DFT results

Calculations on ScGaO3 in C2/m with Slack's formula on r²SCAN's elastic constants yield a lattice thermal conductivity at 300 K from the Slack model of 9.1 W m⁻¹ K⁻¹.